Computed values

When GdAgGa2Al [No. 119] is calculated with PBEsol+SOC (remark: another spin order may be lower), the net moment is 6.98 μB per formula unit.

We ran r2SCAN+rVV10 on BeSn(BO3)F [P3] and found that its total spin moment is 0.00 μB per formula unit.

We ran r2SCAN+U on Ba2Ge2VO7Cl [No. 100] and found that its magnetic moment is 0.00 μB per formula unit.

When NaLi2Fe3O6 [No. 12] is calculated with r2SCAN, the magnetic moment is 0.00 μB per formula unit.

When BaBeSi [P-6m2] is calculated with r2SCAN, the magnetic moment per formula unit is 0.00 μB.

We ran optB88-vdW on FeO (iron(II) oxide) [No. 131] (remark: not the ground state) and found that its magnetic moment per formula unit is 2.13 μB.

We ran r2SCAN on Ir2Pb3 [No. 167] and found that its magnetic moment is 0.00 μB/formula unit.

When SrNd3Al2O7N [No. 38] is calculated with r2SCAN (remark: 4f moments left out), the magnetic moment is 0.00 μB/formula unit.

We ran r2SCAN+rVV10 on RbFeF3 [No. 166] and found that its magnetic moment per formula unit is 2.0 μB.

We ran r2SCAN on Tb2SeS [No. 166] (remark: 4f moments left out) and found that its net moment per formula unit is 0.00 μB.

We ran HSE06 on YScZn2P2O2 [No. 160] and found that its total spin moment is 0.00 μB/formula unit.

We ran PBE on Ca2Mn2SbAs2 [No. 12] and found that its total magnetic moment per formula unit is 0.00 μB.

When NaSr3BiO6 [R-3c] is calculated with r2SCAN, the net magnetic moment is 0.00 μB per formula unit.

When PrFeCo3Si4 [No. 139] is calculated with r2SCAN (remark: 4f moments left out), the magnetic moment is 1.25 μB/formula unit.

When MoBe3B2 [No. 191] is calculated with PBEsol, the total magnetic moment is 0.00 μB/formula unit.

When ZnCo2N2 [No. 164] is calculated with r2SCAN, the net moment is 0.00 μB per formula unit.

When PdTeSe [No. 164] is calculated with r2SCAN+rVV10, the net moment is 0.00 μB/formula unit.

We ran BLYP on Sr2RuAlO6 [No. 225] (remark: not the ground state) and found that its total magnetic moment is 2.38 μB per formula unit.

We ran r2SCAN on Na3ScV2O8 [No. 12] and found that its total spin moment per formula unit is 0.00 μB.

When Li4Pt3O8 [No. 212] is calculated with r2SCAN, the total spin moment per formula unit is 0.00 μB.

We ran r2SCAN+rVV10 on BiInTe [No. 164] and found that its net magnetic moment is 0.00 μB per formula unit.

When Pb4Fe5O11 [No. 82] is calculated with r2SCAN+U, the net magnetic moment per formula unit is 0.00 μB.

When K3HTe [No. 221] is calculated with r2SCAN+rVV10, the net moment is 0.00 μB per formula unit.

We ran r2SCAN+rVV10 on K3MgH5 [No. 140] and found that its magnetic moment is 0.00 μB/formula unit.